Compound, Symmetry, System, Theory, Remark, Result
BaCa, Pmma, -, DFT-r2SCAN, -, interband part of Im ε(ω) at a photon energy of 0.5 eV 36; interband part of Im ε(ω) at a photon energy of 0.75 eV 25; interband part of Im ε(ω) at a photon energy of 1 eV 22; interband part of Im ε(ω) at a photon energy of 1.25 eV 17; interband part of Im ε(ω) at a photon energy of 1.5 eV 14; interband part of Im ε(ω) at a photon energy of 2 eV 11
NaV₂O₄, Pmmn, -, DFT-HSE06, -, electronic part of the relative permittivity (εel) 4.85; optical index n 2.20; birefringence δ 0.982; reflectance R (hν < Eg) 0.141; αel 11.2 Å³ per formula unit
CdBeS2, I-42d, "Be vacancy, in the growth that favours it most", r²SCAN with HSE06 band edges, -, charge-state -2 formation energy (EF at the VB maximum) 4.85 eV
Pd₅Al₂, Ibam, -, DFT-r2SCAN, -, E_form -0.69 eV atom⁻¹
Nd₄MnOSe₆, P6₃mc, -, DFT-r2SCAN, -, stiffness matrix element C11 111 GPa; stiffness matrix element C12 55.1 GPa; stiffness matrix element C13 45.7 GPa; stiffness matrix element C33 129 GPa; stiffness matrix element C44 28.0 GPa
ZnInGaSe₃S, P1, -, r²SCAN and r²SCAN+rVV10, signs depend on the cell's orientation, Pockels tensor component r41 (electronic part) -2.80 pm/V; Pockels tensor component r52 (electronic part) -2.80 pm/V; Pockels tensor component r63 (electronic part) -2.83 pm/V; Pockels tensor component r53 (electronic part) 0.21 pm/V; Pockels tensor component r11 (electronic part) 0.16 pm/V; Pockels tensor component r21 (electronic part) -0.22 pm/V
Ca₄ZrN₄, P1̄, "(22̄1) face, terminated by CaN (out of Ca₄ZrN₄) over Ca₃ZrN₃ (out of Ca₄ZrN₄) and Ca₄ZrN₄, from the bulk band edges", DFT-HSE06, -, surface ionisation energy 3.34 eV
LiNdTe5Se, P21/m, -, "r²SCAN, from the Fermi surface", -, mean plasma energy ħω_p 7.10 eV